Simulation summary

According to r2SCAN meta-GGA, glassy In23.7Ga9.3Sn5.8O61.2 (remark: a learned potential made the glass) has a DC dielectric constant of 14.101.
According to PET-OMat-S (machine-learned potential), Ta2MnRu intermetallic (Fm-3m, cubic) has a lowest Γ-point phonon frequency excluding acoustic modes (imaginary reported as negative) of 151.5 cm⁻¹.
According to r2SCAN+rVV10, Gd2GeCl2 (P-3m1, trigonal) (T/K = 300) has a median phonon group velocity (heat-carrying modes, κ_max direction) of 1.7 km s⁻¹ and a median relaxation time τ of the heat carriers in the direction of maximum thermal conductivity of 17 ps.
At the r2SCAN meta-GGA level, Fe4Ru8GaSi3 (R-3m) shows a density of states at the Fermi energy of 0.64 per eV per atom.
At the r2SCAN+U level, sodium ferrite (NaFeO2) (Pna2_1, orthorhombic) (T/K = 600) shows a κ_lat of 3.9 W/m·K, an isotopically pure lattice thermal conductivity of 3.9 W/m·K, a phonon thermal conductivity for a grain size of 100 nm of 3.1 W/m·K, a lattice contribution to the thermal diffusivity of 1.4 mm²/s, a volumetric heat capacity at constant volume of 2.85 MJ/(m³ K) and an anharmonic linewidth/frequency (heat-capacity-weighted, %) of 4.4.
At the SG4 level, BaCaZnBi2 intermetallic (Cmc2_1, orthorhombic) shows a theoretical occupied-unoccupied gap of 0.000 eV.
At the r2SCAN+rVV10 level, WC(10-10) on Mg2SiO4(100) shows a minimum interfacial distance of 2.16 angstrom and an interface dipole Δ of 0.759 eV.
According to r2SCAN+rVV10, C16H38Cl2CuN6O8 (P-1, triclinic) has a Cl NQCC (absolute value) of 0.980 MHz and a highest Cl NQR frequency of 0.528 MHz.